DFT results

ThTe2 (Immm) / r2SCAN+rVV10 / cell volume V 384.1 Å³ / number of atoms in the cell 12